First-principles data

When holes in Cs4KLiGa2F12 (space group #166) is calculated with r²SCAN+SOC (remark: The holes are so heavy that they may hop rather than move in bands, which the calculation assumes), the S at carrier concentration 1e+18 cm⁻³ and T = 600 K is 873 μV K⁻¹, the S at carrier concentration 1e+19 cm⁻³ and T = 600 K is 674 μV K⁻¹, the S at carrier concentration 1e+20 cm⁻³ and T = 600 K is 476 μV K⁻¹ and the S at carrier concentration 1e+21 cm⁻³ and T = 600 K is 278 μV K⁻¹.
When a Ge-on-Zr substitution in amorphous Zr33.33O66.67 (mean over sites) is calculated with HSE06 (remark: this method failed its lab check; a learned potential made the glass), the transition level ε(0/-) measured from the VBM is 4.40 eV, the transition level ε(0/-) measured down from the CBM is 0.81 eV, the transition level ε(-/2-) measured from the VBM is 2.81 eV, the transition level ε(-/2-) measured down from the CBM is 2.40 eV, the transition level ε(0/2-) measured from the VBM is 3.60 eV and the transition level ε(0/2-) measured down from the CBM is 1.61 eV.
We ran r²SCAN+rVV10 on the Re(0001)–HfSiO4(100) interface (remark: this method failed a lab check: a work of adhesion's change between two substrates) and found that its interface separation energy is 1.12 J/m², its min(W_sep, 2γ_metal) is 1.12 J/m² and its wetting angle θ is 131 degrees.
When O on Cl's site in HgCd3Cl8 (space group R-3m) (site 18h at 0.16 0.84 0.58) is calculated with r²SCAN+rVV10 with HSE06 band edges, the unpaired-spin count for q = +2 is 1, the unpaired-spin count for q = +1 is 0.00, the unpaired-spin count for q = 0 is 1 and the unpaired-spin count for q = -1 is 0.00.
When a P-on-S substitution (site 4 of 7) in NbW3S7Te (space group #156) (1 in 21) is calculated with rVV10, the DOS near EF (about ±0.4 eV) is 0.381 states/eV per atom.
We ran r²SCAN+rVV10 shifted to the HSE06 gap on Hg4AsI5 (space group #64) and found that its theoretical absorption onset relative to the band gap is 0.50 eV, its energy at which direct absorption first reaches 10 per micrometre is 2.84 eV, its α_dir(589 nm) is 0.23 per μm and its η_max of an ideal 0.5 μm thick solar cell (direct transitions only) is 13.4 %.
When crystalline Nb3ScC4 on amorphous HfO2 is calculated with r²SCAN with HSE06 band edges (remark: a learned potential made the glass; doubtful), the hole Schottky barrier is 3.598 eV.
We ran HSE06+D3(BJ) on C10H12Cl2AuN4O2 (space group #2) (remark: doubtful: a missing or small moment may come from starting with too little spin, or none) and found that its theoretical band gap is 0.00 eV.
When AlGaTe2 (space group #129) (-1.5% biaxial strain in the (001) plane, other dimensions held) is calculated with PET-OMat-S (machine-learned potential), the E_strain is 3.559 meV/atom and the half-trace of the in-plane stress tensor (compression negative) is -1.448 GPa.
We ran r2SCAN on Ba3Al2Ge4 (space group #12) and found that its nearest-neighbour Al–Ge distance is 2.55 angstrom, its smallest germanium–germanium separation d_min is 2.67 angstrom and its nearest-neighbour Ba–Ge distance is 3.23 angstrom.
We ran r²SCAN with HSE06 band edges on AuIn2/AlN(0001) (remark: this method failed its lab check) and found that its electron Schottky barrier is 2.14 eV and its hole Schottky barrier is 3.47 eV.
We ran r2SCAN on YbCuBi (space group #186) and found that its B0 is 59 GPa.
When PSe3Cl (space group #4) is calculated with r²SCAN+rVV10, the nearest-neighbour P–Cl distance is 2.06 angstrom and the nearest-neighbour P–Se distance is 2.07 angstrom.
We ran r2SCAN on La12Co7Al (space group #148) and found that its N(EF) is 0.81 per eV per atom.
We ran WC on Hf3ZrCo4Zn2 (space group #5) (remark: doubtful: it includes the strain energy of another functional's geometry) and found that its energy of mixing ΔE_mix (reference states: Hf2Co2Zn and Zr2Co2Zn, both in space group Immm) is 0.681 meV/atom.
When the YPO4(100)/Ge4As2Te7(0001) interface is calculated with r²SCAN+rVV10, the work of separation per unit area is 0.34 J/m², the shortest interatomic distance across the interface is 3.12 angstrom and the interface dipole potential is 0.07 eV.
We ran r2SCAN on MgMnS2 (space group #160) and found that its rate of change of the band gap with pressure is -51.9 meV/GPa, its theoretical bandgap volume deformation potential αV is 3.14 eV, its theoretical aV (lowest direct gap) is 3.05 eV, its relative change in magnetic moment per unit volumetric strain, (dM/M)/(dV/V) is 0.16 and its bulk modulus of elasticity is 60.5 GPa.
We ran HSE06 on YScGaN3 (space group #44) (at 5 GPa) and found that its theoretical minimum direct band gap is 2.729 eV.
We ran r²SCAN+rVV10 with HSE06 band edges on W3Te2Se4 (space group #187) (remark: only lower bounds) and found that its p-type pinning energy E_pin(p) − E_VBM is -1.66 eV and its n-type pinning energy below the conduction band minimum is -0.65 eV.
When Ba3ZrS5 (space group #140) is calculated with HSE06, the ε∞ is 5.07, the refr. index is 2.25, the birefringence is 0.047, the sub-bandgap reflectance is 0.148 and the high-frequency polarizability α∞ is 35.3 Å³ per formula unit.
We ran PBEsol+SOC on ScHfN2 (space group #123) and found that its plasma frequency along the a axis is 6.9 eV and its plasma energy along the c axis is 6.8 eV.
We ran r2SCAN on Nb5Pt4Au (space group #123) and found that its B0 is 235 GPa.
When SnPb4S2Te3 (space group #107) (-1.6% biaxial strain in the (001) plane) is calculated with r2SCAN, the E_strain is 6.482 meV/atom and the half-trace of the in-plane stress tensor (compression negative) is -2.095 GPa.
When a ZrS3/Sb2Te2Se heterobilayer is calculated with r²SCAN+rVV10 with HSE06 band edges, the electron barrier from Sb2Te2Se into ZrS3 is -0.116 eV.